Task: estimate the r2SCAN+rVV10 result for Hg3Cd8ReTe12 (P1, #1).
Answer: net magnetic moment 3.00 μB per formula unit

Task: estimate the r2SCAN result for NdRe6Si2 (I4/mmm) (remark: 4f moments left out).
Answer: magnetic moment 0.00 μB/formula unit